Calculated properties

r²SCAN predicts that LaNi<sub>2</sub>Al<sub>3</sub> (#63) has a density of 5.55 g/cm³, an energy above competing phases of -22 meV/atom, a cohesive energy of 4.66 eV/atom and a states at Fermi level of 0.43 per eV per atom.